Ca2ZnCu11Ge4 (space group I4/mmm) was studied in DFT (r2SCAN), where its unit cell volume (Z = 2) equals 534.3 Å³.
Within DFT (r2SCAN), PtAg2Ga8 (space group C2/m) is found to have a unit cell volume of 393.4 Å³ and a number of formula units Z of 2.
Within DFT-PBEsol, In2AlGaS4 (space group C2) is found to have a unit cell volume of 371.3 Å³ and a number of formula units Z of 2.
Zn4S3O (space group P3m1) was studied in DFT-PBEsol, where its unit cell volume equals 137.9 Å³ and its number of atoms in the cell equals 8.
Hf2HgN2 (space group P4mm) was studied in PET-OMAD-S (machine-learned potential), where its unit cell volume (Z = 1) equals 92.44 Å³.
hP12-WB2 (space group P6_3/mmc) was studied in optB88-vdW, where its unit cell volume (Z = 4) equals 111.4 Å³ and its volume per atom equals 9.280 Å³.
Within DFT-PBEsol, CSi11 (space group P-4m2) is found to have a unit cell volume of 218.2 Å³ and a number of formula units Z of 1.
Ca3La3Pb2 (space group R-3m) was studied in DFT (r2SCAN), where its unit cell volume (hexagonal axes, Z = 3) equals 789.9 Å³.
ordered Al0.625In0.375Se (space group Cm) was studied in r2SCAN+D3(BJ), where its unit cell volume equals 848.2 Å³ and its number of atoms in the cell equals 32.
Mg4Ag4Bi3Sb (space group I4mm) was studied in DFT-PBEsol, where its unit cell volume (24 atoms) equals 546.0 Å³ and its volume per atom equals 22.75 Å³.
Within BLYP, Pb3HfNb2O9 (space group Cmmm) is found to have a unit cell volume of 432.9 Å³, a number of formula units Z of 2 and a volume per atom of 14.43 Å³.
Within DFT-PBEsol, VRuCoNiSi8 (space group Cm) is found to have a unit cell volume (24 atoms) of 331.2 Å³.
K2NaAlF6 (space group Fm-3m) was studied in PET-OMat-S (machine-learned potential), where its unit cell volume equals 562.8 Å³ and its number of atoms in the cell equals 40.
Within DFT-PBEsol, Nb3Cr3Ge2 (space group R32) is found to have a unit cell volume (hexagonal axes, 24 atoms) of 339.6 Å³.
RbHgGaF6 (space group P312) was studied in N12, where its unit cell volume (Z = 1) equals 164.3 Å³.
Within hybrid DFT (HSE06), LaAu5F8 (space group I-4m2) is found to have a unit cell volume of 562.7 Å³ and a number of formula units Z of 2.
Within MS0, TiTaMoRu (space group P4mm) is found to have a unit cell volume of 62.16 Å³ and a number of atoms in the cell of 4.
Co2NiGa (space group P4/mmm) was studied in MS-B86bl, where its unit cell volume equals 45.59 Å³ and its number of atoms in the cell equals 4.
SnSi3Ge4 (space group Cm) was studied in DFT (r2SCAN), where its unit cell volume equals 737.3 Å³, its number of formula units Z equals 4 and its volume per atom equals 23.04 Å³.
Within DFT-PBEsol, SrB2PbS6 (space group R-3) is found to have a unit cell volume (hexagonal axes, 30 atoms) of 703.7 Å³.
Within r2SCAN+U, Ag3CrBr2F6 (space group P-1) is found to have a unit cell volume (Z = 1) of 200.2 Å³.
Within DFT (r2SCAN), CaY2Au2ZnIn3 (space group Imm2) is found to have a unit cell volume (Z = 4) of 819.0 Å³.
Ag3Ni3Al (space group R3m) was studied in EAM (force field), where its unit cell volume (hexagonal axes, 21 atoms) equals 310.6 Å³ and its volume per atom equals 14.79 Å³.
Within DFT (r2SCAN), V3MoO6 (space group R32) is found to have a unit cell volume (hexagonal axes, 60 atoms) of 615.0 Å³ and a volume per atom of 10.25 Å³.